Calculations on Sc6Cu5 (Immm) with DFT (r2SCAN) yield an ε2^inter(0.5 eV) of 125, an ε2^inter(0.75 eV) of 58, an ε2^inter(1 eV) of 27, an ε2^inter(1.25 eV) of 16, an ε2^inter(1.5 eV) of 10 and an ε2^inter(2 eV) of 8.3. Calculations on Ti3Zn5 (I4/mmm) with DFT (r2SCAN) yield an ε2^inter(0.5 eV) of 43, an ε2^inter(0.75 eV) of 32, an ε2^inter(1 eV) of 32, an ε2^inter(1.25 eV) of 28, an ε2^inter(1.5 eV) of 28 and an ε2^inter(2 eV) of 22. Calculations on Ta4GaC2S (P-6m2) with DFT (r2SCAN) yield an ε2^inter(3 eV) of 13 and an ε2^inter(5 eV) of 10. With DFT (r2SCAN), we obtain for Ca2Pt2Sn (Immm) an ε2^inter(3 eV) of 10 and an ε2^inter(5 eV) of 6.9. With DFT (r2SCAN), we obtain for La2Pt3Al4Sn (P-4m2) an ε2^inter(3 eV) of 10 and an ε2^inter(5 eV) of 9.2. Calculations on CaRh2PdB (P4/mmm) with DFT (r2SCAN) yield an ε2^inter(0.5 eV) of 22, an ε2^inter(0.75 eV) of 16, an ε2^inter(1 eV) of 15, an ε2^inter(1.25 eV) of 22, an ε2^inter(1.5 eV) of 30 and an ε2^inter(2 eV) of 25. With DFT (r2SCAN), we obtain for Sr2Mg3Ga (R-3m) an ε2^inter(0.5 eV) of 92, an ε2^inter(0.75 eV) of 54, an ε2^inter(1 eV) of 32, an ε2^inter(1.25 eV) of 18, an ε2^inter(1.5 eV) of 17 and an ε2^inter(2 eV) of 11. Calculations on Co5Pt4 (I4/mmm) with DFT (r2SCAN) yield an ε2^inter(3 eV) of 14 and an ε2^inter(5 eV) of 5.9. With DFT (r2SCAN), we obtain for Hf3Ge2P (Immm) an ε2^inter(3 eV) of 16 and an ε2^inter(5 eV) of 13. With DFT (r2SCAN), we obtain for Ti3TaCo4 (R-3m) an ε2^inter(3 eV) of 27 and an ε2^inter(5 eV) of 11. Calculations on Pd2CuZn3Al3 (P-62m) with DFT (r2SCAN) yield an ε2^inter(3 eV) of 14 and an ε2^inter(5 eV) of 6.3. Calculations on SrYAl6 (Pmm2) with DFT (r2SCAN) yield an ε2^inter(3 eV) of 16 and an ε2^inter(5 eV) of 5.3. Calculations on ScNb2Ge2 (P4/mbm) with DFT (r2SCAN) yield an ε2^inter(0.5 eV) of 18, an ε2^inter(0.75 eV) of 18, an ε2^inter(1 eV) of 18, an ε2^inter(1.25 eV) of 35, an ε2^inter(1.5 eV) of 30 and an ε2^inter(2 eV) of 22. Calculations on Y2TaIr4Ge3 (P-4m2) with DFT (r2SCAN) yield an ε2^inter(3 eV) of 15 and an ε2^inter(5 eV) of 11. Calculations on CaBe13 (Fm-3c) with DFT (r2SCAN) yield an ε2^inter(3 eV) of 12 and an ε2^inter(5 eV) of 11. Calculations on CaY2Pt3 (P4/mmm) with DFT (r2SCAN) yield an ε2^inter(3 eV) of 5.9 and an ε2^inter(5 eV) of 8.9. Calculations on Pd5Zn (C2/m) with DFT (r2SCAN) yield an ε2^inter(3 eV) of 9.8 and an ε2^inter(5 eV) of 5.4. With DFT (r2SCAN), we obtain for ErAgSi (P-62m) an ε2^inter(3 eV) of 20 and an ε2^inter(5 eV) of 8.0. With DFT (r2SCAN), we obtain for Sc5Ru3 (P63/mcm) an ε2^inter(0.5 eV) of 44, an ε2^inter(0.75 eV) of 41, an ε2^inter(1 eV) of 45, an ε2^inter(1.25 eV) of 36, an ε2^inter(1.5 eV) of 25 and an ε2^inter(2 eV) of 28. Calculations on Sc4ZrIn3 (I4/mmm) with DFT (r2SCAN) yield an ε2^inter(0.5 eV) of 76, an ε2^inter(0.75 eV) of 47, an ε2^inter(1 eV) of 40, an ε2^inter(1.25 eV) of 29, an ε2^inter(1.5 eV) of 20 and an ε2^inter(2 eV) of 19. With DFT (r2SCAN), we obtain for Y2NiGa7 (P4mm) an ε2^inter(0.5 eV) of 77, an ε2^inter(0.75 eV) of 65, an ε2^inter(1 eV) of 43, an ε2^inter(1.25 eV) of 42, an ε2^inter(1.5 eV) of 36 and an ε2^inter(2 eV) of 30. With DFT (r2SCAN), we obtain for Sc2Ru2Al (Immm) an ε2^inter(0.5 eV) of 53, an ε2^inter(0.75 eV) of 40, an ε2^inter(1 eV) of 44, an ε2^inter(1.25 eV) of 35, an ε2^inter(1.5 eV) of 29 and an ε2^inter(2 eV) of 21. Calculations on Pd2RhSe2 (Ibam) with DFT (r2SCAN) yield an ε2^inter(0.5 eV) of 40, an ε2^inter(0.75 eV) of 41, an ε2^inter(1 eV) of 32, an ε2^inter(1.25 eV) of 28, an ε2^inter(1.5 eV) of 26 and an ε2^inter(2 eV) of 23. With DFT (r2SCAN), we obtain for HfPd6Al5 (Immm) an ε2^inter(3 eV) of 8.3 and an ε2^inter(5 eV) of 7.7.